Calculated properties

According to r2SCAN, Pt5In (space group Cmmm) has a hyperbolic bandwidth of 0.00 eV and an average interband ε₂ between 800 and 2500 nm of 56.